Compound & Symmetry & System & Method & Strain normal to the (11-20) plane [%] \\
\hline
trigonal Ga₂AlN₂P & P3m1, No. 156 & -2% biaxial strain in the (11-20) plane & DFT-r2SCAN & 1.307 \\